Simulation summary

When ZnTe, doped with 10^17.55 cm⁻³ Cu, grown at 800 °C with anion share 0.85 is calculated with HSE (33% exact exchange) defect energies in mass action, the log10 of the free hole concentration p in cm⁻³ is 17.35, the log10 of the compensating charge concentration in cm⁻³ is 12.04, the log₁₀ solid solubility (cm⁻³) is 20.74 and the supersaturation of the dopant is -1.05 eV.
When SnS doped to 10^18.5 cm⁻³ with lithium, grown at 300 °C in 10^−2 bar of hydrogen with the anion chemical potential a fraction 1 of the way from the anion-poor to the anion-rich limit, and subsequently annealed at 250 °C is calculated with our DFT code (r2SCAN) (remark: hydrogen from H2 or its compound with the anion, whichever gives it the lower chemical potential), the log10 of the free hole concentration p in cm⁻³ is 19.45, the log₁₀ solid solubility (cm⁻³) is 20.16 and the supersaturation of the dopant is -0.319 eV.
When GaAs doped to 10^16.1 cm⁻³ with zinc, grown at 750 °C in 10^−1 bar of hydrogen with the anion chemical potential a fraction 0.2 of the way from the anion-poor to the anion-rich limit, and subsequently annealed at 400 °C is calculated with VASP (PBEsol), the log10 of the free hole concentration p in cm⁻³ is 16.57, the acceptor level E_A is 0.0212 eV and the supersaturation of the dopant is -1.21 eV.
When Al-doped 4H-SiC (10^17.55 cm⁻³) grown at 1500 °C with an anion share of 0.8 is calculated with HSE06 defect energies in mass action, the log10 of the free hole concentration p in cm⁻³ is 16.75 and the supersaturation of the dopant is -1.13 eV.
We ran VASP (PBEsol with hybrid band edges) on the 4H polytype of SiC containing 10^17.7 Al dopant atoms/cm³ after 2000 °C growth in a 10^−1 bar hydrogen ambient with anion share 0.5 followed by annealing at 1200 °C (remark: hydrogen from H2 or its compound with the anion, whichever gives it the lower chemical potential) and found that its log10 of the free hole concentration p in cm⁻³ is 15.65, its log10 of the compensating charge concentration in cm⁻³ is 14.91, its log₁₀ solid solubility (cm⁻³) is 20.01 and its supersaturation of the dopant is -1.61 eV.
When Cd-doped GaSe (10^16.5 cm⁻³) grown at 530 °C with an anion share of 1 is calculated with VASP (PBEsol with hybrid band edges), the log10 of the free hole concentration p in cm⁻³ is 16.04, the acceptor level E_A is 0.177 eV, the log10 of the compensating charge concentration in cm⁻³ is 15.33 and the supersaturation of the dopant is 0.133 eV.
When Zn-doped GaAs (10^19.55 cm⁻³) grown at 1000 °C with an anion share of 0.6 is calculated with our DFT code (r2SCAN), the log10 of the free hole concentration p in cm⁻³ is 19.55, the acceptor level E_A is 0.0222 eV, the log₁₀ solid solubility (cm⁻³) is 20.79 and the supersaturation of the dopant is -0.757 eV.
We ran HSE06 defect energies in mass action on Cd-doped InSe (10^15.2 cm⁻³) grown at 300 °C with an anion share of 1 and found that its log10 of the free hole concentration p in cm⁻³ is 15.17 and its supersaturation of the dopant is 0.207 eV.
When B-doped Si (10^20.02 cm⁻³) grown at 900 °C is calculated with VASP (PBEsol), the log10 of the free hole concentration p in cm⁻³ is 20.02 and the supersaturation of the dopant is 0.101 eV.
When As-doped (10^20 cm⁻³) ZnTe alloyed with 3% CdTe and grown at 1000 °C with an anion share of 0.25 is calculated with HSE (33% exchange) defect energies with mass action, the log10 of the free hole concentration p in cm⁻³ is 19.91, the log10 of the compensating charge concentration in cm⁻³ is 19.07 and the supersaturation of the dopant is 0.116 eV.
When Ga-doped Ge (10^20.1 cm⁻³) grown at 800 °C is calculated with VASP (PBEsol), the log10 of the free hole concentration p in cm⁻³ is 20.10, the acceptor level E_A is 0.00790 eV and the supersaturation of the dopant is -0.608 eV.
We ran VASP (PBEsol with hybrid band edges) on Nb-doped WSe₂ (10^20.7 cm⁻³) grown at 1100 °C with an anion share of 0.55 and found that its log10 of the free hole concentration p in cm⁻³ is 20.70, its acceptor level E_A is 0.139 eV, its log₁₀ solid solubility (cm⁻³) is 20.86 and its supersaturation of the dopant is -0.107 eV.
When GaP, doped with 10^19.8 cm⁻³ Be and 10^19.7 cm⁻³ Te, grown at 1000 °C with anion share 0.35 is calculated with VASP (PBEsol), the log10 of the free hole concentration p in cm⁻³ is 19.11, the log₁₀ solid solubility (cm⁻³) is 20.63 and the supersaturation of the dopant is -0.298 eV.
When Mg-doped (10^19 cm⁻³) GaAs alloyed with 40% AlAs and grown at 650 °C with an anion share of 0.3 is calculated with VASP (PBEsol with hybrid band edges), the log10 of the free hole concentration p in cm⁻³ is 17.81, the log10 of the compensating charge concentration in cm⁻³ is 18.53 and the supersaturation of the dopant is 0.246 eV.
When SnSe, doped with 10^17.7 cm⁻³ Na, grown at 360 °C with anion share 1 is calculated with VASP (PBEsol), the log10 of the free hole concentration p in cm⁻³ is 19.72, the log₁₀ solid solubility (cm⁻³) is 20.43 and the supersaturation of the dopant is -0.497 eV.
We ran VASP (PBEsol with hybrid band edges) on Nb-doped WS₂ (10^20.27 cm⁻³) grown at 900 °C with an anion share of 0.4 and found that its log10 of the free hole concentration p in cm⁻³ is 19.41, its acceptor level E_A is 0.186 eV, its log₁₀ solid solubility (cm⁻³) is 20.28 and its supersaturation of the dopant is -0.00830 eV.